Computed values

r2SCAN+rVV10 shifted to the HSE06 gap predicts that C14H14ClNO6 in P-1 has an E_onset (direct absorption, α = 1/μm) of 3.82 eV, a computed energy difference ΔE (absorption onset minus band gap) of 0.02 eV, an E_onset (direct absorption, α = 10/μm) of 3.83 eV, an absorption coefficient at 589 nm from direct transitions of 0.00 per μm and a photovoltaic efficiency limit of a 0.5 μm film from direct optical transitions of 0.2 %. r2SCAN+rVV10 predicts that C7H3N3O4 in Pbcn has a 2p orbital population per N atom (occupied states) of 2.4 and a VBM-referenced center of mass of the occupied N 2p partial DOS of -5.16 eV.